Zn2RhNi (space group P4/mmm) by DFT (r2SCAN) -> states at the Fermi level 0.30 per eV per atom
La3NiC4 (space group C2/m) by DFT (r2SCAN) -> states at the Fermi level 0.54 per eV per atom
T-50 boron by DFT (r2SCAN) -> states at the Fermi level 0.28 per eV per atom
Sn2CoSc2 (space group C2/m) by DFT (r2SCAN) -> states at the Fermi level 0.44 per eV per atom